Computed values

We ran r2SCAN with spin–orbit coupling on CuInS2 [R3m] (remark: The undoped crystal's own electrons and holes change the coefficient by 10 μV/K or more up to 10²⁰ per cm³ at 300 K, up to 10²⁰ at 600 K and up to 10²¹ at 900 K, and the second set's often at heavier doping and lower temperature too. Those values, of which some even have their sign reversed, hang on the overlap, and on giving electrons and holes the same relaxation time. r2SCAN can close a real gap. HSE06 gives these bands a gap of 0.02 eV) and found that its intrinsic Seebeck coefficient at 300 K with DOS scattering is -124 μV K⁻¹, its intrinsic Seebeck coefficient at 600 K with DOS scattering is -118 μV K⁻¹ and its intrinsic Seebeck coefficient at 900 K with DOS scattering is -98 μV K⁻¹.
When monoclinic BiSeTe [C2/m] is calculated with HSE06 with spin–orbit coupling, the intrinsic Seebeck coefficient at 300 K with DOS scattering is 28 μV K⁻¹, the intrinsic Seebeck coefficient at 600 K with DOS scattering is -29 μV K⁻¹ and the intrinsic Seebeck coefficient at 900 K with DOS scattering is -41 μV K⁻¹.
We ran r2SCAN with spin–orbit coupling on HfAs2 [Pnma] (remark: The undoped crystal's own electrons and holes change the coefficient by 10 μV/K or more up to 10²⁰ per cm³ at 300 K, up to 10²⁰ at 600 K and up to 10²¹ at 900 K, and the second set's often at heavier doping and lower temperature too. Those values, of which some even have their sign reversed, hang on the overlap, and on giving electrons and holes the same relaxation time. r2SCAN can close a real gap) and found that its intrinsic Seebeck coefficient at 300 K with DOS scattering is 12 μV K⁻¹, its intrinsic Seebeck coefficient at 600 K with DOS scattering is 15 μV K⁻¹ and its intrinsic Seebeck coefficient at 900 K with DOS scattering is 19 μV K⁻¹.
When orthorhombic MgS₄Ta₂ [Imm2] is calculated with r2SCAN with spin–orbit coupling (remark: The undoped crystal's own electrons and holes change the coefficient by 10 μV/K or more up to 10¹⁸ per cm³ at 300 K, up to 10¹⁹ at 600 K and up to 10²⁰ at 900 K, and the second set's often at heavier doping and lower temperature too. Those values, of which some even have their sign reversed, hang on the gap, and on giving electrons and holes the same relaxation time. r2SCAN usually makes a gap too narrow. HSE06 gives these bands a gap of 0.48 eV), the intrinsic Seebeck coefficient at 300 K with DOS scattering is 116 μV K⁻¹, the intrinsic Seebeck coefficient at 600 K with DOS scattering is 121 μV K⁻¹ and the intrinsic Seebeck coefficient at 900 K with DOS scattering is 105 μV K⁻¹.
When monoclinic GeSe₃Si [C2/m] is calculated with r2SCAN with spin–orbit coupling (remark: The undoped crystal's own electrons and holes change the coefficient by 10 μV/K or more up to 10¹⁸ per cm³ at 900 K, and the second set's often at heavier doping and lower temperature too. Those values hang on the gap, and on giving electrons and holes the same relaxation time. r2SCAN usually makes a gap too narrow. HSE06 gives these bands a gap of 1.55 eV), the intrinsic Seebeck coefficient at 600 K with DOS scattering is -808 μV K⁻¹ and the intrinsic Seebeck coefficient at 900 K with DOS scattering is -525 μV K⁻¹.
When CuAuGa2S4 [I-4] is calculated with HSE06 with spin–orbit coupling, the intrinsic Seebeck coefficient at 900 K with DOS scattering is -874 μV K⁻¹.
When monoclinic CuOSbSe₂Sr [P2₁/m] is calculated with HSE06 with spin–orbit coupling, the intrinsic Seebeck coefficient at 900 K with DOS scattering is -933 μV K⁻¹.
We ran r2SCAN with spin–orbit coupling on rock-salt terbium arsenide (remark: The undoped crystal's own electrons and holes change the coefficient by 10 μV/K or more up to 10²⁰ per cm³ at 300 K, up to 10²¹ at 600 K and up to 10²¹ at 900 K, and the second set's often at heavier doping and lower temperature too. Those values, of which some even have their sign reversed, hang on the overlap, and on giving electrons and holes the same relaxation time. r2SCAN can close a real gap. In the DFT code and without spin-orbit coupling, HSE06 gives these bands no gap) and found that its intrinsic Seebeck coefficient at 300 K with DOS scattering is -6 μV K⁻¹, its intrinsic Seebeck coefficient at 600 K with DOS scattering is -11 μV K⁻¹ and its intrinsic Seebeck coefficient at 900 K with DOS scattering is -14 μV K⁻¹.
When hexagonal AuSnTb [P6₃mc] is calculated with HSE06, the intrinsic Seebeck coefficient at 300 K with DOS scattering is 58 μV K⁻¹, the intrinsic Seebeck coefficient at 600 K with DOS scattering is 94 μV K⁻¹ and the intrinsic Seebeck coefficient at 900 K with DOS scattering is 81 μV K⁻¹.
We ran HSE06 with spin–orbit coupling on hexagonal Li₃Sn₄Zn₂ [P6₃/mmc] and found that its intrinsic Seebeck coefficient at 600 K with DOS scattering is -14 μV K⁻¹ and its intrinsic Seebeck coefficient at 900 K with DOS scattering is -16 μV K⁻¹.
When Cd2OS [Cmc21] is calculated with r2SCAN with spin–orbit coupling (remark: The undoped crystal's own electrons and holes change the coefficient by 10 μV/K or more up to 10¹⁸ per cm³ at 600 K and up to 10¹⁹ at 900 K, and the second set's often at heavier doping and lower temperature too. Those values, of which some even have their sign reversed, hang on the gap, and on giving electrons and holes the same relaxation time. r2SCAN usually makes a gap too narrow. HSE06 gives these bands a gap of 1.06 eV), the intrinsic Seebeck coefficient at 300 K with DOS scattering is -750 μV K⁻¹, the intrinsic Seebeck coefficient at 600 K with DOS scattering is -355 μV K⁻¹ and the intrinsic Seebeck coefficient at 900 K with DOS scattering is -230 μV K⁻¹.
We ran HSE06 with spin–orbit coupling on orthorhombic PtSSi [Pca2₁] and found that its intrinsic Seebeck coefficient at 900 K with DOS scattering is -799 μV K⁻¹.